DFT results

crystal & space group & system & method & remark & result \\
\hline
Hf$_2$Mn$_3$Ir & R-3m & - & DFT-r2SCAN & - & log moment slope with log volume 1.40; hydrostatic bulk modulus 138 GPa \\
In$_2$Se$_2$S & I4$_1$md & antisite selenium on the indium sublattice, under the most favorable growth conditions for the defect & r2SCAN+rVV10 with HSE06 band edges & further charges may be stable & formation energy with Fermi level at valence band top (charge +1) 0.71 eV; formation energy with Fermi level at valence band top (charge 0) 1.40 eV; formation energy with Fermi level at valence band top (charge -1) 2.51 eV; formation energy with Fermi level at valence band top (charge -2) 4.26 eV; formation energy with Fermi level at valence band top (charge -3) 6.01 eV \\